Computed values

| Formula | Symmetry | Case | Theory | Remark | Result |
|---|---|---|---|---|---|
| AlSiTe | R-3m | electrons | r2SCAN+SOC | The undoped crystal's own electrons and holes change the coefficient by 10 μV/K or more up to 10¹⁸ per cm³ at 900 K, and the second set's often at heavier doping and lower temperature too. Those values hang on the gap, and on giving electrons and holes the same relaxation time. r2SCAN usually makes a gap too narrow. HSE06 gives these bands a gap of 1.44 eV | peak relaxation-time-normalized power factor at 300 K 25 ×10¹⁰ W/(m K² s); peak relaxation-time-normalized power factor at 600 K 64 ×10¹⁰ W/(m K² s); peak relaxation-time-normalized power factor at 900 K 110 ×10¹⁰ W/(m K² s) |
| calcite-type aluminum orthoborate | - | electrons in the conduction band | r2SCAN+SOC | - | peak relaxation-time-normalized power factor at 300 K 7.8 ×10¹⁰ W/(m K² s); peak relaxation-time-normalized power factor at 600 K 19 ×10¹⁰ W/(m K² s); peak relaxation-time-normalized power factor at 900 K 31 ×10¹⁰ W/(m K² s) |
| rhombohedral CsK(ClO4)2 | R-3m, No. 166 | electrons in the conduction band | r2SCAN+SOC | - | peak relaxation-time-normalized power factor at 300 K 3.1 ×10¹⁰ W/(m K² s); peak relaxation-time-normalized power factor at 600 K 8.5 ×10¹⁰ W/(m K² s); peak relaxation-time-normalized power factor at 900 K 15 ×10¹⁰ W/(m K² s) |
| monoclinic RhAsS4 | C2/m, No. 12 | electrons in the conduction band | r2SCAN+SOC | The undoped crystal's own electrons and holes change the coefficient by 10 μV/K or more up to 10¹⁹ per cm³ at 900 K, and the second set's often at heavier doping and lower temperature too. Those values hang on the gap, and on giving electrons and holes the same relaxation time. r2SCAN usually makes a gap too narrow. HSE06 gives these bands a gap of 1.41 eV | peak relaxation-time-normalized power factor at 300 K 14 ×10¹⁰ W/(m K² s); peak relaxation-time-normalized power factor at 600 K 30 ×10¹⁰ W/(m K² s); peak relaxation-time-normalized power factor at 900 K 41 ×10¹⁰ W/(m K² s) |
| M'-type lutetium tantalate | - | holes in the valence band | r2SCAN+SOC | - | peak relaxation-time-normalized power factor at 300 K 10 ×10¹⁰ W/(m K² s); peak relaxation-time-normalized power factor at 600 K 22 ×10¹⁰ W/(m K² s); peak relaxation-time-normalized power factor at 900 K 27 ×10¹⁰ W/(m K² s) |
| triclinic ZnInGaTe2Se2 | P1, No. 1 | holes in the valence band | r2SCAN+SOC | - | peak relaxation-time-normalized power factor at 300 K 7.6 ×10¹⁰ W/(m K² s); peak relaxation-time-normalized power factor at 600 K 24 ×10¹⁰ W/(m K² s); peak relaxation-time-normalized power factor at 900 K 39 ×10¹⁰ W/(m K² s) |
| Tl3VS4 | I-43m | holes | HSE06+SOC | - | peak relaxation-time-normalized power factor at 300 K 34 ×10¹⁰ W/(m K² s); peak relaxation-time-normalized power factor at 600 K 51 ×10¹⁰ W/(m K² s); peak relaxation-time-normalized power factor at 900 K 57 ×10¹⁰ W/(m K² s) |
| orthorhombic iridium diselenide | Pnma, No. 62 | holes in the valence band | r2SCAN+SOC | The undoped crystal's own electrons and holes change the coefficient by 10 μV/K or more up to 10²¹ per cm³ at 300 K, up to 10²¹ at 600 K and up to 10²¹ at 900 K, and the second set's often at heavier doping and lower temperature too. Those values hang on the overlap, and on giving electrons and holes the same relaxation time. r2SCAN can close a real gap. HSE06 gives these bands no gap | peak relaxation-time-normalized power factor at 300 K 5.5 ×10¹⁰ W/(m K² s); peak relaxation-time-normalized power factor at 600 K 10 ×10¹⁰ W/(m K² s); peak relaxation-time-normalized power factor at 900 K 8.7 ×10¹⁰ W/(m K² s) |
| w-boron nitride | P63mc, No. 186 | holes in the valence band | r2SCAN+SOC | - | highest power factor normalised by the relaxation time at 600 K with a Seebeck coefficient of magnitude no less than 100 microvolts per K 24 ×10¹⁰ W/(m K² s) |
| monoclinic ordered GeSe0.8S0.2 | C2/m, No. 12 | electrons in the conduction band | HSE06+SOC | - | peak relaxation-time-normalized power factor at 300 K 12 ×10¹⁰ W/(m K² s); peak relaxation-time-normalized power factor at 600 K 49 ×10¹⁰ W/(m K² s); peak relaxation-time-normalized power factor at 900 K 110 ×10¹⁰ W/(m K² s) |
| tetragonal Sr5Ge3 | I4/mcm, No. 140 | holes in the valence band | HSE06+SOC | - | peak relaxation-time-normalized power factor at 300 K 6.1 ×10¹⁰ W/(m K² s); peak relaxation-time-normalized power factor at 600 K 7.3 ×10¹⁰ W/(m K² s); peak relaxation-time-normalized power factor at 900 K 7.5 ×10¹⁰ W/(m K² s) |
| orthorhombic ordered Hf0.5Ti0.5O2 | P21212, No. 18 | electrons in the conduction band | r2SCAN+SOC | The electrons are so heavy that they may hop rather than move in bands, which the calculation assumes | peak relaxation-time-normalized power factor at 300 K 12 ×10¹⁰ W/(m K² s); peak relaxation-time-normalized power factor at 600 K 21 ×10¹⁰ W/(m K² s); peak relaxation-time-normalized power factor at 900 K 24 ×10¹⁰ W/(m K² s) |
| monoclinic CaGe2O5 | - | electrons in the conduction band | r2SCAN+SOC | - | peak relaxation-time-normalized power factor at 300 K 2.5 ×10¹⁰ W/(m K² s); peak relaxation-time-normalized power factor at 600 K 6.8 ×10¹⁰ W/(m K² s); peak relaxation-time-normalized power factor at 900 K 12 ×10¹⁰ W/(m K² s) |
| NaCuSe | P4/nmm | holes | HSE06+SOC | - | peak relaxation-time-normalized power factor at 300 K 13 ×10¹⁰ W/(m K² s); peak relaxation-time-normalized power factor at 600 K 39 ×10¹⁰ W/(m K² s); peak relaxation-time-normalized power factor at 900 K 62 ×10¹⁰ W/(m K² s) |
| SrY2F8 | C2/m | holes | r2SCAN+SOC | The holes are so heavy that they may hop rather than move in bands, which the calculation assumes | peak relaxation-time-normalized power factor at 300 K 8.8 ×10¹⁰ W/(m K² s); peak relaxation-time-normalized power factor at 600 K 8.5 ×10¹⁰ W/(m K² s); peak relaxation-time-normalized power factor at 900 K 9.6 ×10¹⁰ W/(m K² s) |
| monoclinic BaMg3TiN4 | Cm, No. 8 | electrons in the conduction band | r2SCAN+SOC | - | peak relaxation-time-normalized power factor at 300 K 19 ×10¹⁰ W/(m K² s); peak relaxation-time-normalized power factor at 600 K 38 ×10¹⁰ W/(m K² s); peak relaxation-time-normalized power factor at 900 K 51 ×10¹⁰ W/(m K² s) |